First-principles data

According to r²SCAN, TaMoN [P4/nmm] has a formation energy from the elements of -0.89 eV/atom.
According to r²SCAN, Cs$_2$Al$_2$O(OH)$_6$ [Aea2] has a formation energy from the elements of -1.90 eV/atom.
At the r2SCAN+rVV10 level, Na3ThBr7 [Cm] shows a formation energy from the elements of -1.82 eV/atom.
According to r²SCAN, Y2PaRh2 [C2/c] has a formation energy from the elements of -0.77 eV/atom.